Computed values

Crystal  Symmetry  Functional  Result
Cu7Al  Fm-3m  optB88-vdW  volume of the conventional unit cell (32 atoms) 391.9 Å³
monoclinic NaCaMn2O4  C2/m  r2SCAN meta-GGA  cell volume (Z = 4) 365.4 Å³
rhombohedral barium titanium oxide  R3m  SevenNet-0 (machine-learned potential)  unit cell volume (hexagonal axes, Z = 3) 203.2 Å³; volume per atom 13.54 Å³
MnCl2  P-1  r2SCAN+U+rVV10  unit cell volume 402.1 Å³; number of formula units Z 6